First-principles data

crystal; symmetry; method; remark; net magnetization [μ_B/atom]
Ba3Mn2MoO9; P-3m1, #164; r²SCAN+U; -; 0.53
Nd2Ni2GeSi; P-6m2, #187; r²SCAN+SOC; -; 1.14
BaYO2; P63/mmc, #194; r²SCAN+rVV10; the magnetic order is undecided; 0.15
Fe2Pd5Cu; I4/mmm, #139; r²SCAN; -; 0.00
TlMgUCl6; P-31c, #163; r²SCAN+U; -; 0.33
TiSnS2; P63/mmc, #194; r²SCAN; -; 0.19
Co2Ag2Cu3; I4mm, #107; HSE06; -; 0.63
LiYAg2Sb2; P-3m1, #164; r²SCAN; -; 0.00
Mn2ZrO6; C2/m, #12; r²SCAN+U; -; 0.00
TlGeTaO5; Pnma, #62; r²SCAN; -; 0.00
Ba2LaFe3O9; P-3m1, #164; r²SCAN; -; 0.00
K2Ba6Pt3; P-3m1; r²SCAN+rVV10; -; 0.00